compound & space group & system & method & remark & result \\
\hline
junction between Ga$_{0.1875}$Al$_{0.8125}$N and Ga$_{0.9375}$In$_{0.0625}$N, pseudomorphic on GaN(0001) & - & - & HSE06 + spin-orbit coupling & this method failed a lab check: barrier for holes & valence band offset (Ga0.1875Al0.8125N relative to Ga0.9375In0.0625N) -0.508 eV \\
Rb$_2$KCeF$_6$ & P2$_1$/c, no. 14 & - & r²SCAN+U shifted to the HSE06 gap & - & energy at which direct absorption first reaches 1 per micrometre 5.44 eV; theoretical absorption onset relative to the band gap 1.54 eV; energy at which direct absorption first reaches 10 per micrometre 9.35 eV; direct contribution to the absorption coefficient at 589 nm 0.00 per μm; ideal PCE at 0.5 μm absorber thickness (direct transitions only) 0.0 % \\
(010) B$_5$P$_2$AsSb$_2$ surface & Imm2, no. 44 & 3.4 Å film & HSE06 & - & surface IP 5.43 eV \\
(10$\bar{1}$10) Zr$_5$CN$_4$ surface & R$\bar{3}$m, no. 166 & - & r2SCAN & - & ΔE_F* (r2SCAN) -2.55 eV \\